DFT results

Q: What does PBEsol + spin-orbit coupling give for ThNiSi (I41md)?
A: The superconducting gap parameter Δ is 0.40 meV, the relative spread of the superconducting gap is 18 %, the London magnetic penetration depth is 88 nm, the coherence length is 80 nm, the γ (with electron-phonon mass enhancement) is 11 mJ/(K² mol of formula units) and the density of states at the Fermi level for both spins is 0.95 per eV per atom.

Q: What does r2SCAN give for nickel digermanide (Cmce, no. 64)?
A: The superconducting gap parameter Δ is 0.051 meV, the London magnetic penetration depth is 44 nm, the coherence length is 2000 nm, the γ (with electron-phonon mass enhancement) is 3.6 mJ/(K² mol of formula units), the density of states at the Fermi level for both spins is 0.36 per eV per atom and the ħω_p is 5.3 eV.

Q: What does r2SCAN give for La2Pd2Ag (P4/mbm)?
A: The superconducting gap parameter Δ is 0.21 meV, the relative spread of the superconducting gap is 100 %, the London magnetic penetration depth is 72 nm, the coherence length is 240 nm, the γ (with electron-phonon mass enhancement) is 14 mJ/(K² mol of formula units) and the density of states at the Fermi level for both spins is 0.77 per eV per atom.

Task: estimate the r2SCAN result for Ti₃C₂O (C2/m, no. 12).
Answer: superconducting gap parameter Δ 0.083 meV, London magnetic penetration depth 50 nm, coherence length 850 nm, γ (with electron-phonon mass enhancement) 7.3 mJ/(K² mol of formula units), density of states at the Fermi level for both spins 0.38 per eV per atom and ħω_p 4.6 eV

Task: estimate the r2SCAN result for BaAuGe3 (I4mm).
Answer: superconducting gap parameter Δ 0.038 meV, London magnetic penetration depth 48 nm, coherence length 3700 nm, γ (with electron-phonon mass enhancement) 4.0 mJ/(K² mol of formula units), density of states at the Fermi level for both spins 0.24 per eV per atom and ħω_p 4.9 eV

Task: estimate the r2SCAN result for SnAg₃ (Imm2, no. 44).
Answer: superconducting gap parameter Δ 0.022 meV, London magnetic penetration depth 32 nm, coherence length 8000 nm, γ (with electron-phonon mass enhancement) 3.6 mJ/(K² mol of formula units), density of states at the Fermi level for both spins 0.27 per eV per atom and ħω_p 7.2 eV

Task: estimate the PBEsol + spin-orbit coupling result for LuPtIn (P-62m).
Answer: superconducting gap parameter Δ 0.080 meV, London magnetic penetration depth 67 nm, coherence length 680 nm, γ (with electron-phonon mass enhancement) 7.0 mJ/(K² mol of formula units), density of states at the Fermi level for both spins 0.68 per eV per atom and ħω_p 3.6 eV

Q: What does r2SCAN give for In₃AgPd₂Y₃ (P6̄2m, no. 189)?
A: The superconducting gap parameter Δ is 0.022 meV, the London magnetic penetration depth is 64 nm, the coherence length is 3100 nm, the γ (with electron-phonon mass enhancement) is 16 mJ/(K² mol of formula units), the density of states at the Fermi level for both spins is 0.56 per eV per atom and the ħω_p is 3.6 eV.

Q: What does r2SCAN give for α-V₃S?
A: The superconducting gap parameter Δ is 0.71 meV, the relative spread of the superconducting gap is 20 %, the London magnetic penetration depth is 130 nm, the coherence length is 28 nm, the γ (with electron-phonon mass enhancement) is 12 mJ/(K² mol of formula units) and the density of states at the Fermi level for both spins is 0.78 per eV per atom.

Task: estimate the r2SCAN result for Ti₃GeN₂ (P6₃/mmc, no. 194).
Answer: superconducting gap parameter Δ 0.47 meV, relative spread of the superconducting gap 54 %, London magnetic penetration depth 67 nm, coherence length 110 nm, γ (with electron-phonon mass enhancement) 9.0 mJ/(K² mol of formula units) and density of states at the Fermi level for both spins 0.42 per eV per atom

Task: estimate the PBEsol + spin-orbit coupling result for Re₂Sc (P6₃/mmc, no. 194).
Answer: superconducting gap parameter Δ 0.24 meV, relative spread of the superconducting gap 61 %, London magnetic penetration depth 65 nm, coherence length 210 nm, γ (with electron-phonon mass enhancement) 7.5 mJ/(K² mol of formula units) and density of states at the Fermi level for both spins 0.70 per eV per atom

Q: What does r2SCAN give for Ga₈CoY₂ (P4/mmm, no. 123)?
A: The superconducting gap parameter Δ is 0.084 meV, the London magnetic penetration depth is 47 nm, the coherence length is 1300 nm, the γ (with electron-phonon mass enhancement) is 13 mJ/(K² mol of formula units), the density of states at the Fermi level for both spins is 0.33 per eV per atom and the ħω_p is 5.1 eV.